Simulation summary

formula, symmetry, theory, result
NZr, P6₃/mmc, CHGNet 0.3.0 (machine-learned potential), volume of the conventional unit cell (4 atoms) 48.91 Å³; volume per atom 12.23 Å³
Hf₃MoS₈, P3̄m1, r²SCAN+rVV10, unit cell volume (12 atoms) 254.3 Å³
Cs3Tl2NpCl9, P-3m1, r²SCAN+U, conventional cell volume (Z = 1) 594.6 Å³; volume per atom 39.64 Å³
Ag₆ClInO₈, Fm3̄m, r²SCAN, unit cell volume 945.9 Å³; number of atoms in the cell 64
LiPu2S3, Immm, r²SCAN, volume of the conventional unit cell 269.5 Å³; number of formula units Z 2
Au₅Mn, Cmmm, HISS, unit cell volume (Z = 2) 208.7 Å³
CrF₈Li₃Na₂, R3̄m, PBE+U, "volume of the unit cell (hexagonal axes, 42 atoms) 520.4 Å³; volume per atom 12.39 Å³"
HfSe₆TiZr, Cm, rev-vdW-DF2, cell volume (Z = 2) 429.4 Å³
F₆Rb₂Si, Fm3̄m, PBEsol, cell volume V (36 atoms) 592.5 Å³
Hf₂NS, P6₃/mmc, SevenNet-0 (machine-learned potential), unit cell volume (Z = 2) 116.9 Å³
AuPtSn₈, C222, r²SCAN, unit-cell volume (20 atoms) 495.0 Å³
Mg4CoNi, C222, PBEsol, unit cell volume (Z = 6) 597.7 Å³; volume per atom 16.60 Å³
MoWTe4, P-6m2, rev-vdW-DF2, unit cell volume 152.5 Å³; number of atoms in the cell 6
AlO₃Ti, R3̄, r²SCAN, unit cell volume (hexagonal axes) 285.9 Å³; number of atoms in the cell 30
MoNbSSe₃, P3m1, PBE+D3(BJ), conventional cell volume 118.6 Å³; number of atoms in the cell 6
Fe₂Ga, Cmmm, MACE-MPA-0 (machine-learned potential), unit cell volume (6 atoms) 77.40 Å³
Ni₂Zn₃Zr, P6/mmm, r²SCAN, unit cell volume (6 atoms) 83.88 Å³; volume per atom 13.98 Å³
TiAl3-type Pd₃Ta, -, PBE+D3, volume of the conventional unit cell (Z = 2) 120.2 Å³
Hg3AsSe4Br, P63mc, r²SCAN+D4, cell volume 501.3 Å³; number of formula units Z 2; volume per atom 27.85 Å³
I₅InPb₂, I4/mcm, r²SCAN+rVV10, cell volume V (Z = 4) 1183 Å³
fluorite-type CoSi2, Fm-3m, r²SCAN-L, volume of the conventional unit cell (12 atoms) 151.2 Å³; volume per atom 12.60 Å³
TaNbO5, P4/nmm, PET-OMAD-S (machine-learned potential), unit cell volume (Z = 2) 197.3 Å³
Si₂CN₂H₂, Cmc2₁, r²SCAN+D4, unit-cell volume (28 atoms) 254.0 Å³
La₃O₈PbV, Cmcm, r²SCAN, unit cell volume 835.6 Å³; number of atoms in the cell 52; volume per atom 16.07 Å³
B19 AuTi, -, MS-PBEl, cell volume V (Z = 2) 66.84 Å³
IrMoRhV, Pmmm, PET-OMat-S (machine-learned potential), unit cell volume 57.31 Å³; number of atoms in the cell 4
TeSeO4, P21, optB88-vdW, cell volume V (Z = 2) 175.3 Å³
Ba2Sr2ZnHgBi4, Cm, PBEsol, cell volume 699.5 Å³; number of formula units Z 2
LaO₄Ta, P2/c, r²SCAN, unit cell volume 165.8 Å³; number of atoms in the cell 12
LiO₈Ti₄Tl, F4̄3m, MACE-MPA-0 (machine-learned potential), unit cell volume 685.7 Å³; number of formula units Z 4; volume per atom 12.24 Å³
NbNCl, Pmn21, LDA, volume of the unit cell (Z = 2) 104.4 Å³
Ag₂BaSn₂Sr₂, R3̄m, r²SCAN, unit-cell volume (hexagonal axes) 686.1 Å³; number of formula units Z 3